{"formula": "pyrochlore Lu2V2O7", "sg": "Fd-3m", "xc": "r2SCAN+DMFT on the frontier bands at 600 K", "instantaneous local moment along one axis by DMFT on the frontier bands [μB]": 1}